Calculated properties

We ran DFT (r2SCAN) on Ca2MnRh4P3 [P-4m2] and found that its formation energy relative to the convex hull is 30 meV atom⁻¹, its crystal binding energy relative to isolated atoms is 4.90 eV atom⁻¹, its Fermi-level density of states is 0.35 per eV per atom, its bare Sommerfeld coefficient is 8.3 mJ/(mol K²) and its mass per unit volume is 6.57 g/cm^3.
We ran r²SCAN+rVV10 on Ta3CSe3 [R-3] and found that its formation energy relative to the convex hull is 82 meV atom⁻¹, its crystal binding energy relative to isolated atoms is 6.64 eV atom⁻¹, its Fermi-level density of states is 0.39 per eV per atom, its bare Sommerfeld coefficient is 6.37 mJ/(mol K²), its mass per unit volume is 10.2 g/cm^3 and its formation energy with SOC is -0.802 eV atom⁻¹.
We ran DFT (r2SCAN) on Ti3NbAu2C2 [P3m1] and found that its formation energy relative to the convex hull is 39 meV atom⁻¹, its crystal binding energy relative to isolated atoms is 5.99 eV atom⁻¹, its Fermi-level density of states is 0.71 per eV per atom, its bare Sommerfeld coefficient is 13.44 mJ/(mol K²), its mass per unit volume is 9.62 g/cm^3 and its formation energy with SOC is -0.690 eV atom⁻¹.
We ran DFT (r2SCAN) on BaCoAm2S5 [I4/mcm] and found that its formation energy relative to the convex hull is 25 meV atom⁻¹, its crystal binding energy relative to isolated atoms is 4.67 eV atom⁻¹, its Fermi-level density of states is 0.76 per eV per atom, its bare Sommerfeld coefficient is 16.11 mJ/(mol K²), its mass per unit volume is 6.90 g/cm^3 and its formation energy with SOC is -1.799 eV atom⁻¹.
We ran DFT (r2SCAN) on ZrAgB [R3m] and found that its formation energy relative to the convex hull is 83 meV atom⁻¹, its crystal binding energy relative to isolated atoms is 5.41 eV atom⁻¹, its Fermi-level density of states is 0.37 per eV per atom, its bare Sommerfeld coefficient is 2.58 mJ/(mol K²) and its mass per unit volume is 7.67 g/cm^3.
We ran DFT (r2SCAN) on Mg4PdPtSi2 [P-6m2] and found that its formation energy relative to the convex hull is 21 meV atom⁻¹, its crystal binding energy relative to isolated atoms is 3.80 eV atom⁻¹, its Fermi-level density of states is 0.25 per eV per atom, its bare Sommerfeld coefficient is 4.64 mJ/(mol K²), its mass per unit volume is 5.57 g/cm^3 and its formation energy with SOC is -0.548 eV atom⁻¹.
When Cu2NiF5 [Cmcm] is calculated with DFT (r2SCAN), the formation energy relative to the convex hull is 122 meV atom⁻¹, the crystal binding energy relative to isolated atoms is 3.86 eV atom⁻¹, the Fermi-level density of states is 0.33 per eV per atom, the bare Sommerfeld coefficient is 6.24 mJ/(mol K²) and the mass per unit volume is 4.57 g/cm^3.
When Mg4NiZn3 [P4/mmm] is calculated with DFT (r2SCAN), the formation energy relative to the convex hull is 104 meV atom⁻¹, the crystal binding energy relative to isolated atoms is 2.07 eV atom⁻¹, the Fermi-level density of states is 0.33 per eV per atom, the bare Sommerfeld coefficient is 6.32 mJ/(mol K²) and the mass per unit volume is 4.47 g/cm^3.
When Y4Fe4Al [C2/m] is calculated with DFT (r2SCAN), the formation energy relative to the convex hull is 124 meV atom⁻¹, the crystal binding energy relative to isolated atoms is 4.30 eV atom⁻¹, the Fermi-level density of states is 0.52 per eV per atom, the bare Sommerfeld coefficient is 10.98 mJ/(mol K²) and the mass per unit volume is 5.33 g/cm^3.
When HfAgZn [P-6m2] is calculated with DFT (r2SCAN), the formation energy relative to the convex hull is 91 meV atom⁻¹, the crystal binding energy relative to isolated atoms is 3.66 eV atom⁻¹, the Fermi-level density of states is 0.53 per eV per atom, the bare Sommerfeld coefficient is 3.78 mJ/(mol K²), the mass per unit volume is 11.17 g/cm^3 and the formation energy with SOC is -0.088 eV atom⁻¹.
We ran DFT (r2SCAN) on CaFeCoB2 [I-4m2] and found that its formation energy relative to the convex hull is 94 meV atom⁻¹, its crystal binding energy relative to isolated atoms is 5.00 eV atom⁻¹, its Fermi-level density of states is 0.43 per eV per atom, its bare Sommerfeld coefficient is 5.10 mJ/(mol K²) and its mass per unit volume is 4.60 g/cm^3.
We ran DFT (r2SCAN) on Sc2SiTe [R-3m] and found that its formation energy relative to the convex hull is 45 meV atom⁻¹, its crystal binding energy relative to isolated atoms is 4.82 eV atom⁻¹, its Fermi-level density of states is 0.15 per eV per atom, its bare Sommerfeld coefficient is 1.40 mJ/(mol K²), its mass per unit volume is 4.40 g/cm^3 and its formation energy with SOC is -1.068 eV atom⁻¹.